fluorite-type CoSi2 by DFT-PBEsol → shear elastic modulus 75 GPa, elastic modulus 201 GPa [measured: Young's modulus 160 GPa]
tetragonal CaCuAuGa2 (I-4m2, #119) by DFT (r2SCAN) → shear elastic modulus 19.9 GPa, elastic modulus 55.0 GPa, Poisson's ratio (μ) 0.38, mass density 7.70 g/cm^3, bulk modulus of elasticity 76.7 GPa, universal anisotropy index A^U 0.54